* In3Co2La9 in P-3m1, no. 164: r2SCAN compression modulus 38 GPa